Calculated properties

SnGeSeTe (P4mm) by MACE-MPA-0 (machine-learned potential) → lowest zone-center optical phonon frequency (negative if imaginary) -25.92 1/cm